DFT results

Rb2Nb4O5F2 (I4/mmm) by anisotropic Eliashberg theory in r2SCAN -> anisotropic Eliashberg T_c (r2SCAN) 0.0 K
4H-SrMnO3 (P63/mmc), double counting: following, kelvin: 600 by PBEsol+DMFT at 600 K -> proportion of states on the magnetic ions at the poorer edge of the DMFT band gap, defined as 0 if the gap is absent or set by a broad band 63 %
Cs1 O2 Sb1 (C2/c) by HSE06+D3 -> atomic volume 22.6 A^3/atom
Cu1 La1 Ni3 Zn1 (P-6m2) by DFT-r2SCAN -> total magnetic moment per atom 0.00 μB per atom